Computed values

| crystal | space group | case | measured | method | result |
|---|---|---|---|---|---|
| potassium (K) | P6_3/mmc | (001) surface | K (bcc, Im-3m): mean surface energy 0.149 J/m² | r²SCAN | surface energy 0.12 J/m² |
| Ca3ScZn4 | P4/mmm | - | - | r²SCAN | field gradient Vzz (Sc) 2.39 ×10²¹ V/m²; field gradient's asymmetry (Sc) 0.00; quadrupole coupling size (Sc) 12.7 MHz; highest NQR line (Sc) 2.72 MHz |
| AgNiPd2O6 | C2/m | gap: own | - | r2SCAN, with independent particles | thickness for an optical density of 3 at 193 nm 77 nm; film's refractive index n at 193 nm 1.24; film's extinction coefficient k at 193 nm 1.44 |
| chalcopyrite-ordered In0.5Ga0.5As (110) | - | 6.2 Å film | - | r²SCAN | surface ionization energy 5.22 eV |